compound; space group; method; remark; result
zirconium selenide ZrSe4; #4; r2SCAN+rVV10; -; magnetic moment 0.00 μB/formula unit
intermetallic Ta3Co16; #146; r2SCAN; -; magnetic moment 23.19 μB per formula unit
TiTaCoAl5; P4/mmm; r2SCAN+rVV10; not the ground state; magnetic moment 3.43 μB per formula unit
CaV2O4; Fddd; r2SCAN+U; -; magnetic moment 0.00 μB/formula unit
intermetallic Zr3Co2Pd; #123; r2SCAN; -; magnetic moment per formula unit 0.00 μB
nickel iron fluoride NiFe2F6; #1; r2SCAN+U; -; M_tot per f.u. 6.00 μ_B
CeNiC2; Amm2; r2SCAN+D3; in its own antiferromagnetic order; net moment per formula unit 0.00 μB
Ca2PbZrO6; P-1; r2SCAN; -; net magnetic moment 0.00 μB/formula unit
cesium copper oxide Cs2CuO2; #72; r2SCAN+rVV10; -; M_tot 0.00 μB per formula unit
intermetallic Ni2PtMn; #123; r2SCAN+SOC; -; magnetic moment 5.40 μB/formula unit
magnesium manganese iodide Mg2MnI6; #12; DSH; another spin order may be lower; magnetic moment 5.00 μB/formula unit
intermetallic AuIn; #63; r2SCAN+rVV10; -; total magnetic moment 0.00 μB per formula unit